Calculated properties

Task: estimate the PBE0-1/3 result for MgSTe₄Zn₄ (I4̄).
Answer: volume of the unit cell 551.2 Å³ and number of formula units Z 2

Q: What does GGA-PBE give for Li₂SiZn₃ (P6₃/mmc)?
A: The volume of the conventional unit cell (12 atoms) is 187.0 Å³.

Task: estimate the r2SCAN+U result for Ge₃Ni₂O₈ (R3̄m).
Answer: conventional cell volume (hexagonal axes) 421.2 Å³, number of atoms in the cell 39 and volume per atom 10.80 Å³

Q: What does GGA-PBEsol give for Sn₂SrTe₃ (P3̄m1)?
A: The cell volume (6 atoms) is 198.5 Å³ and the volume per atom is 33.08 Å³.

Task: estimate the GFN1-xTB (tight binding) result for BC8 elemental silicon.
Answer: unit cell volume 322.5 Å³ and number of atoms in the cell 16

Q: What does r2SCAN+D3(BJ) give for AlGaSn₂Te₂ (P2/m)?
A: The unit cell volume is 388.0 Å³ and the number of formula units Z is 2.

Q: What does LDA give for titanium monosilicide (Cmmm) (remark: doubtful: a label or description may not fit the structure that was computed)?
A: The unit cell volume (Z = 2) is 55.17 Å³.

Q: What does r²SCAN give for bismuth oxysulphide (C2/c)?
A: The conventional cell volume (20 atoms) is 387.4 Å³.

Q: What does rev-vdW-DF2 give for C₂GeSi (P6̄m2)?
A: The cell volume is 59.93 Å³ and the number of atoms in the cell is 4.

Task: estimate the r2SCAN+rVV10 result for CsK3Pb4O6 (R3).
Answer: volume of the conventional unit cell (hexagonal axes, 42 atoms) 938.7 Å³ and volume per atom 22.35 Å³

Task: estimate the GGA-PBEsol result for Rb2AuCuTe2 (P-6m2).
Answer: unit-cell volume 190.6 Å³ and number of atoms in the cell 6

Q: What does r²SCAN give for As₃Cu₄Mg₄P (I4mm)?
A: The unit cell volume is 385.2 Å³ and the number of formula units Z is 2.

Q: What does r²SCAN give for thorium heptaphosphide (P2₁2₁2₁)?
A: The cell volume (Z = 4) is 608.6 Å³.

Task: estimate the r2SCAN+U result for LiNbO3-type zinc metatitanate (R3c).
Answer: cell volume V (hexagonal axes, 30 atoms) 308.1 Å³ and volume per atom 10.27 Å³

Q: What does optB88-vdW give for CNTaTi (P3m1)?
A: The volume of the unit cell (Z = 1) is 43.49 Å³.

Task: estimate the GGA-PBEsol result for O₈Si₃Sn (P2/m).
Answer: volume of the unit cell 106.5 Å³ and number of formula units Z 1